formula & symmetry & theory & incompressibility [GPa] \\
\hline
triclinic C$_{16}$H$_{16}$Cl$_2$N$_4$O$_6$ & P-1, triclinic & r2SCAN+rVV10 & 16 \\
monoclinic CuLiO$_2$ & C2/m, monoclinic & r2SCAN+U & 92 \\